Ba(NO2)2·H2O in P65 / r²SCAN / shear modulus 14.0 GPa / Young's modulus 36.3 GPa / Poisson ratio 0.29 / density 3.22 g/cm³ / hydrostatic bulk modulus 27.1 GPa / universal anisotropy index 0.33 [measured: density 3.18 g/cm³ (hexagonal, 298 K)]
NbRhSn in F-43m, (210) facet / r²SCAN / surface energy 2.11 J/m²
HfTi<sub>2</sub>Pt in Ama2 / LDA / density of states within about 0.2 eV of the Fermi level 1.257 states/eV per atom
Ni<sub>2</sub>Pd<sub>3</sub> in P4/nmm, (105) facet / r²SCAN / surface energy 1.60 J/m²
ScSnF<sub>5</sub> in Immm / PET-MAD-S 1.6 (machine-learned potential) / bulk modulus 71 GPa
ordered KSn<sub>2</sub>Se<sub>0.5</sub>S<sub>3.5</sub> in P1 / GGA-PBEsol / volume 28.9 Å³ per atom
GaAlO<sub>3</sub> in Pna2<sub>1</sub> / r²SCAN / formation energy -2.67 eV per atom
Sc<sub>4</sub>Pd<sub>3</sub>Cu in P4/mmm, (100) facet, outermost layer half a layer of Sc, subsurface Pd<sub>3</sub>Cu / r²SCAN / work function 3.23 eV